Within GGA-PBEsol, La₂O₂Se (lanthanum oxyselenide) (P3̄m1) (under uniaxial strain of +1.5% in the [0001] direction) is found to have a directionally averaged hole effective mass (harmonic mean) of 0.901 m_e, an E_strain of 1.725 meV/atom and a longitudinal stress in uniaxial tension (+) or compression (−) of 1.912 GPa.
wurtzite boron nitride (+1.6% (112̄0) biaxial strain, out-of-plane dimension fixed) was studied in GFN1-xTB (tight binding), where its directionally averaged hole effective mass (harmonic mean) equals 0.987 m_e, its E_strain equals 9.526 meV/atom and its average of the two in-plane principal stresses (tension taken as positive) equals 15.63 GPa.
zinc-blende BP (F-43m) (+2.25% shear strain between [110] and [001]) was studied in optB88-vdW, where its directionally averaged hole effective mass (harmonic mean) equals 0.307 m_e, its E_strain equals 3.356 meV/atom and its tangential stress equals 3.973 GPa.
MgZnS2 (Cm) was studied in r2SCAN meta-GGA, where its directionally averaged hole effective mass (harmonic mean) equals 0.617 m_e.
AlBNAs (R3m) was studied in mBJ, where its directionally averaged hole effective mass (harmonic mean) equals 0.326 m_e.
Within PBE+D4, In₂GaP₃ (P1) is found to have a directionally averaged hole effective mass (harmonic mean) of 0.151 m_e.
CaMg2Sb2 (P-3m1) was studied in GGA-PBEsol, where its directionally averaged hole effective mass (harmonic mean) equals 0.207 m_e.
Within vdW-DF, antifluorite sodium selenide (at 0.5 GPa) (remark: doubtful) is found to have a directionally averaged hole effective mass (harmonic mean) of 0.843 m_e.